First-principles data

crystal; symmetry; case; functional; ρ0λ along c [10⁻¹⁶ Ω m²]
rhombohedral LaNi2Ge; No. 166; -; r²SCAN; 31.29
Ti3TaIn2; P-3m1; -; r²SCAN; 22.94
Ba5Ga; P4/mmm; -; r²SCAN; 44.16
Mg3Pt2Ag; P4/mmm; -; r²SCAN; 10.55
tetragonal WNbMoAl; No. 99; at the lattice parameters of TiNbMoAl; GGA-PBEsol; 10.88